{"formula": "HfZrAl2", "sg": "Amm2", "xc": "r²SCAN", "DOS at E_F [per eV per atom]": 0.55}
{"formula": "Co6FeGe", "sg": "P-6m2, #187", "xc": "r²SCAN", "DOS at E_F [per eV per atom]": 1.02}